Ga₃PdCa₂ (space group Cm) was studied in r²SCAN, where its ε″ (interband, 0.5 eV) equals 32, its ε″ (interband, 0.75 eV) equals 51, its ε″ (interband, 1 eV) equals 30, its ε″ (interband, 1.25 eV) equals 30, its ε″ (interband, 1.5 eV) equals 22 and its ε″ (interband, 2 eV) equals 19.